DFT results

InP(110) (F$\bar{4}$3m) covered by OsSb$_2$(010) (Pnnm) by r2SCAN+rVV10 => work of separation 1.36 J/m², shortest distance across 2.46 Å, interface dipole 0.00 eV
Ta$_2$O$_5$(100) (C2/c) covered by Bi$_2$O$_2$Te(112) (I4/mmm) by r2SCAN+rVV10 => work of separation 0.409 J/m², shortest distance across 2.35 Å, interface dipole -0.613 eV
CuAl$_2$(110) (I4/mcm) covered by VTc(110) (Pm$\bar{3}$m), coincidence cell 3 by r2SCAN+rVV10 => work of separation 3.93 J/m², shortest distance across 2.51 Å, contact potential 0.318 eV
Bi$_2$Te$_2$Se(0001) (R$\bar{3}$m) covered by ZnTe(111)A (F$\bar{4}$3m), coincidence cell 2 by r2SCAN+rVV10 => work of separation 0.352 J/m², shortest distance across 2.98 Å, interface dipole 0.362 eV
TiO$_2$(110) (P4$_2$/mnm) covered by BaSnO$_3$(110) (Pm$\bar{3}$m), coincidence cell 2 by r2SCAN+rVV10 => work of separation 0.949 J/m², shortest distance across 1.83 Å, interface dipole -1.60 eV
RbTbSe$_2$(10$\bar{1}$1) (R$\bar{3}$m) covered by GaN(10$\bar{1}$0) (P6$_3$mc) by r2SCAN+rVV10 => work of separation 0.641 J/m², shortest distance across 2.39 Å, interface dipole 1.02 eV
BN(0001) (P6$_3$/mmc) covered by InI(010) (Cmcm), coincidence cell 2 by r2SCAN+rVV10 => work of separation 0.288 J/m², shortest distance across 3.38 Å, interface dipole 0.241 eV
Mo$_2$N(001) (I4$_1$/amd) covered by PdGa(100) (P2$_1$3) by r2SCAN+rVV10 => work of separation 2.46 J/m², shortest distance across 2.40 Å, contact potential 0.70 eV
ZnP$_2$(001) (P4$_3$2$_1$2) covered by TiAl$_3$(001) (I4/mmm) by r2SCAN+rVV10 (remark: this method failed a lab check: work of separation) => work of separation 1.69 J/m²
Ta(110) on LaAlO3(10−14) (rhombohedral perovskite structure) by r2SCAN+rVV10 (remark: this method failed a lab check: a work of adhesion's change between two substrates) => work of separation 2.05 J/m², work of adhesion (at most twice the metal's surface energy) 2.05 J/m², contact angle 106 degrees
CuInS$_2$(110) (I$\bar{4}$2d) covered by AgCuS(110) (Cmcm) by r2SCAN+rVV10 => work of separation 0.61 J/m², shortest distance across 2.21 Å, interface dipole -0.23 eV
MgIn$_2$S$_4$(100) (Fd$\bar{3}$m) covered by MgSc$_2$S$_4$(100) (Fd$\bar{3}$m) by r2SCAN+rVV10 => work of separation 2.25 J/m², shortest distance across 2.44 Å, interface dipole 0.304 eV
SrMg(110) (Pm$\bar{3}$m) covered by MoO$_2$(100) (P4$_2$/mnm) by r2SCAN+rVV10 => work of separation 2.16 J/m², shortest distance across 2.01 Å, contact potential 3.25 eV
CuInSe$_2$(101) (I$\bar{4}$2d) covered by W(110) (Im$\bar{3}$m) by r2SCAN+rVV10 (remark: this method failed a lab check: work of separation) => work of separation 2.50 J/m²
P-62m Pd2Si(11-21) on R-3c Ga2O3(01-12) by r2SCAN+rVV10 (remark: this method failed a lab check: work of separation) => work of separation 1.71 J/m²
TaON(11$\bar{1}$) (P2$_1$/c) covered by NaF(100) (Fm$\bar{3}$m) by r2SCAN+rVV10 => work of separation 0.677 J/m², shortest distance across 2.12 Å, interface dipole -1.71 eV
Sr$_2$PdO$_3$(001) (Immm) covered by Ni$_3$Sn$_4$(100) (C2/m) by r2SCAN+rVV10 (remark: this method failed a lab check: work of separation) => work of separation 1.45 J/m²
BaHBr(001) (P4/nmm) covered by WS$_2$(0001) (P6$_3$/mmc) by r2SCAN+rVV10 => work of separation 0.220 J/m², shortest distance across 3.30 Å, interface dipole -0.170 eV
P-1 In4Sn3O12(001) on Pnma SrCaSi(001) by r2SCAN+rVV10 => work of separation 2.21 J/m², shortest distance across 2.19 Å
RbNdSe$_2$(10$\bar{1}$4) (R$\bar{3}$m) covered by MoO$_2$(100) (P4$_2$/mnm) by r2SCAN+rVV10 (remark: this method failed a lab check: work of separation) => work of separation 0.737 J/m²
Pnma MoO3(100) on Fd-3m La2Zr2O7(110) by r2SCAN+rVV10 => work of separation 0.31 J/m², shortest distance across 2.39 Å, interface dipole 1.01 eV
Ho$_2$O$_2$Se(0001) (P$\bar{3}$m1) covered by RbCaF$_3$(100) (Pm$\bar{3}$m) by r2SCAN+rVV10 => work of separation 0.956 J/m², shortest distance across 2.26 Å, interface dipole -1.97 eV
interface between Pd(111) and ZrO$_2$(210) (polar orthorhombic hafnia type) by r2SCAN+rVV10 (remark: this method failed a lab check: a work of adhesion's change between two substrates) => work of separation 1.42 J/m², work of adhesion (at most twice the metal's surface energy) 1.42 J/m², contact angle 104 degrees
P212121 Ag2GeO3(011) on P42/mnm ZnF2(100) by r2SCAN+rVV10 => work of separation 0.88 J/m², shortest distance across 2.05 Å, interface dipole -1.58 eV